DFT results

Crystal; Symmetry; Method; Result
Zr5Si2Sb2; Cmce; r²SCAN; resistivity times mean free path along worst axis 48.8 ×10⁻¹⁶ Ω m²
TiMnGa₂; P4/mmm; r²SCAN; "resistivity times mean free path along worst axis 13.3 ×10⁻¹⁶ Ω m²; spin polarisation of current -5 %"
La₃Ag₂Ga; P4/mmm; r²SCAN; "resistivity times mean free path along worst axis 18.4 ×10⁻¹⁶ Ω m²; spin polarisation of current -12 %"